{"formula": "Na2TeO3", "sg": "P21/c", "case": "(100) surface, ending in O over Na2TeO, from the bulk band edges", "xc": "r2SCAN meta-GGA", "surface electron affinity (EA) [eV]": 1.16}
{"formula": "WZn₂Ga", "sg": "P4/mmm", "xc": "r2SCAN meta-GGA", "calculated VBM–CBM gap [eV]": 0.00}